Simulation summary

Li2PtO3 [C2/m] was studied in r²SCAN, where its minimum distance from O to its nearest neighbors equals 2.026 angstrom and its longest center-to-vertex distance in the O coordination polyhedron equals 2.179 angstrom.